LiNi2P2 in Fmmm by HSE06 hybrid DFT → conventional cell volume (20 atoms) 252.9 Å³, volume per atom 12.65 Å³
Sr5MgAg2 in I4/mcm by r2SCAN meta-GGA → conventional cell volume 1228 Å³, number of atoms in the cell 32
LiSr2AuO4 in P4/mmm by SevenNet-l3i5 (machine-learned potential) → conventional cell volume 115.7 Å³, number of atoms in the cell 8
Pd2Si (dipalladium silicide) in Fm-3m by DFT (PBE) → conventional cell volume 188.2 Å³, number of atoms in the cell 12